DFT results

When Zn$_{3}$Cr$_{4}$(PO$_{4}$)$_{6}$ (#2) is calculated with r2SCAN+U, the a-axis hole effective mass is 2.4 m₀. We ran r²SCAN on a (310)-oriented Cs$_{8}$Te surface (#87) and found that its surface energy is 0.07 J m⁻². When Ag2SnTeS2 (Cmc21) is calculated with an optimally tuned hybrid with spin-orbit coupling, the computed bandgap is 1.33 eV. We ran SevenNet-0 (machine-learned potential) on Ti$_{3}$Ni$_{3}$GeSi$_{2}$ (#44) and found that its atomic volume is 14.7 Å3/atom. We ran r²SCAN on La2MnNi4Ge3 (P-4m2) and found that its magnetic moment per atom is 0.00 Bohr magnetons per atom. We ran GGA-PBEsol on Ga$_{2}$AlBP$_{4}$ (#160) (-2.25% (11-20) biaxial strain) and found that its min. optical phonon freq. at Γ (imag. as negative) is 65.08 cm^-1. When Si$_{5}$CGe$_{4}$ (#119) (at 12 gigapascals) is calculated with GFN1-xTB (tight binding), the min. optical phonon freq. at Γ (imag. as negative) is 40.59 cm^-1. When Li$_{2}$YRhO$_{4}$ (#10) is calculated with GGA-PBEsol, the electron band mass is 1.41 m₀. When LaYSe$_{2}$ (#123) is calculated with r2SCAN+rVV10, the ΔH$_{f}$ is -2.11 eV/atom. When ordered In$_{0.5}$Ga$_{0.5}$P$_{0.5}$As$_{0.5}$ (#25) (under uniaxial strain of -3.6% in the [001] direction, other dimensions fixed) is calculated with MN15, the computed bandgap is 2.67 eV. We ran r²SCAN on Rh$_{4}$Zn$_{3}$Al (#123) and found that its compression modulus is 202 GPa. When n-type conduction in PbZrO$_{3}$ (#62) is calculated with r2SCAN with spin–orbit coupling, the thermopower at 900 K for a doping level of 1e+18 cm⁻³ is -595 μV K⁻¹, the thermopower at 900 K for a doping level of 1e+19 cm⁻³ is -399 μV K⁻¹, the thermopower at 900 K for a doping level of 1e+20 cm⁻³ is -225 μV K⁻¹ and the thermopower at 900 K for a doping level of 1e+21 cm⁻³ is -110 μV K⁻¹. When CaNiRhGe$_{2}$ (#119) is calculated with r²SCAN, the EFG tensor eigenvalue V$_{zz}$ for Ca is -1.05 ×10²¹ V/m², the Ca quadrupolar asymmetry parameter η$_{Q}$ is 0.00, the abs(C$_{Q}$) for Ca is 1.04 MHz, the position of the highest-frequency peak in the calcium NQR spectrum is 0.223 MHz, the EFG tensor eigenvalue V$_{zz}$ for Ni is -1.10 ×10²¹ V/m² and the Ni quadrupolar asymmetry parameter η$_{Q}$ is 0.00. When YCuAl$_{3}$ (#62) is calculated with r²SCAN, the partial DOS of Y 4d states at E$_{F}$ per eV and Y atom is 0.61, the partial DOS of Cu 3d states at E$_{F}$ per eV and Cu atom is 0.059 and the partial DOS of Al 3p states at E$_{F}$ per eV and Al atom is 0.16. When Ni2Ga2Se5 (P-3m1) is calculated with r2SCAN+rVV10, the atomic volume is 20.3 Å3/atom. When MgAgAu (#63) is calculated with r²SCAN, the ΔH$_{f}$ is -0.37 eV/atom.